1. AlB3N2As2 (P-6m2): HSE06 calculated band-gap energy 0.00 eV
2. tetragonal YCoSb₂ (P4/nmm): HSE06 (remark: doubtful: it includes the strain energy of another functional's geometry) formation energy -0.72 eV atom⁻¹
3. monoclinic ordered GaTa₀.₅Nb₀.₅O₄ (P2): HSEsol+SOC (remark: doubtful) harmonic average of the effective mass of holes over crystal directions 1.429 m_0
4. C18H12CrN3O2 (P-1): r2SCAN+rVV10 formation energy -0.12 eV atom⁻¹